MgTiPd (P4/nmm), neutral Pd-on-Ti antisite, 54-atom cell, from the pure elements | GGA-PBEsol (remark: doubtful) | ΔE_f: 0.51 eV
CuMnBr6 (C2/m), neutral Br vacancy (site 2 of 2), 24-atom cell, from the pure elements | PET-OMat-S (machine-learned potential) (remark: doubtful: it includes the strain energy of another functional's geometry) | ΔE_f: 0.27 eV
HfPtNi4 (F-43m), neutral Hf vacancy (V(Hf)), 24-atom supercell, referenced to the pure elements | SevenNet-l3i5 (machine-learned potential) | ΔE_f: 4.90 eV
Ba3Ti2MnO9 (P-3m1), neutral Ba vacancy (V(Ba)) (site 1 of 2), 45-atom supercell, referenced to the pure elements | GGA-PBEsol | ΔE_f: 8.45 eV
MoNi6Al (P4/mmm), neutral Mo vacancy, 32-atom cell, from the pure elements | HSE (remark: doubtful: it includes the strain energy of another functional's geometry) | ΔE_f: 0.25 eV
Ge2Te3 (P-31m), neutral Te vacancy (V(Te)), Te-rich | r2SCAN+rVV10 | ΔE_f: 0.92 eV
In6NPAs4 (Pm), neutral In vacancy (V(In)) (site 1 of 6), 24-atom supercell, referenced to the pure elements | HSE (remark: doubtful: it includes the strain energy of another functional's geometry) | ΔE_f: 3.80 eV
Ti2IrRhCo2Al2 (P-4m2), neutral Rh vacancy (V(Rh)), 32-atom supercell, referenced to the pure elements | SOGGA (remark: doubtful: it includes the strain energy of another functional's geometry) | ΔE_f: 2.27 eV
LaCuSb2 (P4/nmm), neutral Sb vacancy (V(Sb)), 2b site (0.75, 0.25, 0.5), under Sb-rich conditions | r2SCAN+rVV10 | ΔE_f: 1.32 eV
YGa6AlN8 (P-42m), neutral interstitial Al (Al(i)), 32-atom supercell, referenced to the pure elements | MACE-MPA-0 (machine-learned potential) (remark: doubtful) | ΔE_f: 2.37 eV
Hf2VAuC (P4/mmm), neutral vanadium vacancy (Vac(V)), 30-atom supercell, referenced to the pure elements | GGA-PBEsol | ΔE_f: 2.80 eV
ordered CdS0.25Se0.25Te0.5 (P-4m2), neutral Te on the Se site (Te(Se)), 32-atom supercell, referenced to the pure elements | HSE (remark: doubtful: it includes the strain energy of another functional's geometry) | ΔE_f: 0.36 eV
Pt4AuZn10 (C2/m), neutral interstitial Zn (Zn(i)), 45-atom supercell, referenced to the pure elements | SG4 (remark: doubtful: it includes the strain energy of another functional's geometry) | ΔE_f: -1.04 eV
RbGaHf2O6 (P4/mmm), neutral Ga-on-Hf antisite, 30-atom cell, from the pure elements | GGA-PBEsol | ΔE_f: 6.75 eV
Hf2ZnC (P21/m), neutral C vacancy, 32-atom cell, from the pure elements | HSE (remark: doubtful: it includes the strain energy of another functional's geometry) | ΔE_f: 2.90 eV
Mg3ZnGa (C2/m), neutral Ga vacancy, Ga-rich | r²SCAN | ΔE_f: 0.63 eV
YSc3Al2N6 (P2/m), neutral Sc vacancy (V(Sc)) (site 2 of 2), 24-atom supercell, referenced to the pure elements | BLYP (remark: doubtful: it includes the strain energy of another functional's geometry) | ΔE_f: 7.47 eV
TiNi2CuAl2 (Amm2), neutral Cu on the Ti site (Cu(Ti)), 24-atom supercell, referenced to the pure elements | r2SCAN+rVV10 | ΔE_f: 0.21 eV
ordered PtGe0.5Sn0.5 (Pmmn), neutral Pt vacancy (V(Pt)), 32-atom supercell, referenced to the pure elements | r2SCAN-L (remark: doubtful: it includes the strain energy of another functional's geometry) | ΔE_f: 1.00 eV
perovskite ScVO3, neutral Sc vacancy (Vac(Sc)), Sc-rich | r²SCAN | ΔE_f: 5.66 eV
NaAuPbTe2 (P-1), neutral Te vacancy (V(Te)), 30-atom supercell, referenced to the pure elements | HSE (remark: doubtful: it includes the strain energy of another functional's geometry) | ΔE_f: 1.86 eV
ordered ZnSe0.75Te0.25 (Pmm2), neutral Te vacancy (V(Te)), 32-atom supercell, referenced to the pure elements | r2SCAN+rVV10+SOC | ΔE_f: 2.05 eV
Sr2Cu2CoO2S2 (I4/mmm), neutral Sr vacancy (V(Sr)), Sr-rich | r²SCAN | ΔE_f: 4.92 eV
GeFCl (P1), neutral Cl vacancy (V(Cl)) (2-fold site), 36-atom supercell, referenced to the pure elements | HSE (remark: doubtful: it includes the strain energy of another functional's geometry) | ΔE_f: 2.77 eV
ordered Cd0.625Zn0.375Se0.75Te0.25 (R3m), neutral Se vacancy (V(Se)) (site 6 of 6), 48-atom supercell, referenced to the pure elements | PET-OMat-S+D3(BJ) (machine-learned potential) | ΔE_f: 2.84 eV
TaMo3 (P4/mmm), neutral Mo vacancy (site 3 of 4), 32-atom cell, Mo-rich | r2SCAN+SOC | ΔE_f: 4.16 eV
Ca8PdAu5 (I-4), neutral interstitial Ca (Ca(i)), 28-atom supercell, referenced to the pure elements | TM (remark: doubtful: it includes the strain energy of another functional's geometry) | ΔE_f: 0.74 eV
Ba2Cu5F14 (C2/c), neutral Cu vacancy (V(Cu)), at (0.04, 0.36, 0.64), Wyckoff 8f, μ_Cu at the Cu-rich limit | r²SCAN | ΔE_f: 3.03 eV
LaAu10Ag2 (P-1), neutral Ag vacancy (site 2 of 2), 26-atom cell, from the pure elements | PET-MAD-S 1.6 (machine-learned potential) | ΔE_f: 0.54 eV
Ta2NbWS8 (Pmm2), neutral W-on-Ta antisite (site 1 of 2), 24-atom cell, from the pure elements | MS-B86bl (remark: doubtful: it includes the strain energy of another functional's geometry) | ΔE_f: 0.76 eV
lithium zinc germanate (Li2ZnGeO4) (Pmn21), neutral Ge vacancy (V(Ge)), 32-atom supercell, referenced to the pure elements | r²SCAN | ΔE_f: 11.38 eV
Ta5N6 (P63/mcm), neutral N vacancy (V(N)), N-rich | r²SCAN | ΔE_f: 2.62 eV